film of ScGe(001) (Cmcm) on GaN(10-10) (P6₃mc) by r²SCAN+rVV10 -> d_min (film–substrate) 2.08 Å, interfacial dipole -0.190 eV
film of ZrGe(110) (Pnma) on ZnSe(110) (F-43m) by r²SCAN+rVV10 -> d_min (film–substrate) 2.46 Å, interfacial dipole -0.89 eV
film of Pd(111) (Fm-3m) on ZnSb₂O₆(100) (P4₂/mnm) by r²SCAN+rVV10 -> d_min (film–substrate) 2.01 Å, interfacial dipole -1.46 eV
film of P(010) (Cmce) on Si(111) (Fd-3m) by r²SCAN+rVV10 -> d_min (film–substrate) 2.27 Å